compound	symmetry	functional	remark	result
AlBN<sub>2</sub>	P-4m2, No. 115	MACE-MPA-0 (machine-learned potential)	-	cell volume V 32.58 Å³; number of formula units Z 1
PbCuTm	P6<sub>3</sub>mc, No. 186	r2SCAN meta-GGA	-	conventional cell volume 129.5 Å³; number of formula units Z 2; volume per atom 21.59 Å³
calcium tungsten oxide (CaWO<sub>4</sub>)	Cmcm, No. 63	r²SCAN0	-	unit cell volume (Z = 4) 352.6 Å³
CoAu<sub>2</sub>GeS<sub>4</sub>	Pmn2<sub>1</sub>, No. 31	PET-OMat-S (machine-learned potential)	not the ground state; doubtful: it relaxed to a cell whose proportions differ from the given one's by over 8%	unit cell volume 365.1 Å³; number of formula units Z 2
AuCH<sub>5</sub>SBr<sub>3</sub>	P1, No. 1	r²SCAN+rVV10	-	unit cell volume 365.0 Å³; number of formula units Z 2
TiRu<sub>2</sub>VN<sub>4</sub>	P3m1, No. 156	r2SCAN meta-GGA	-	cell volume V 77.39 Å³; number of atoms in the cell 8
antimony telluroiodide (SbTeI)	C2/m, No. 12	r²SCAN+rVV10	-	volume of the conventional unit cell (12 atoms) 428.3 Å³
PbMnSc	P6<sub>3</sub>/mmc, No. 194	vdW-DF	-	volume of the unit cell (6 atoms) 129.3 Å³; volume per atom 21.56 Å³
CoFeB<sub>2</sub>	P2<sub>1</sub>/m, No. 11	WC	-	conventional cell volume 61.20 Å³; number of formula units Z 2
HfZnO<sub>3</sub>	R3c, No. 161	DFT (PBEsol)	-	unit cell volume (hexagonal axes, 30 atoms) 344.1 Å³; volume per atom 11.47 Å³
MoBe8Sn4Si3P16	I-4	r2SCAN meta-GGA	-	unit cell volume 1182 Å³; number of formula units Z 2
Pb3ZnSe3Te	Pm	DFT (PBEsol)	-	cell volume V 267.6 Å³; number of formula units Z 1